Computed values

According to r2SCAN+U, BiCu3Ni4O12 (Im-3, No. 204) has a formation energy of -0.9 eV per atom.